According to r²SCAN+U+rVV10, KCrVCl6 (P-31c, trigonal) has a magnetic moment per atom of 0.7 μ_B/atom. According to r²SCAN, GaCr4Se8 (F-43m, cubic) has a magnetic moment per atom of 0.8 μ_B/atom.